Calculated properties

r²SCAN with HSE06 band edges predicts that an yttrium vacancy (V(Y)) in yttrium monoaluminate (YAlO3) (space group Pnma, #62) (growth conditions giving the lowest defect formation energy) has a formation energy at the VBM for charge state +3 of 4.40 eV, a formation energy at the VBM for charge state +1 of 4.71 eV, a formation energy at the VBM for charge state -2 of 8.21 eV and a formation energy at the VBM for charge state -3 of 10.28 eV.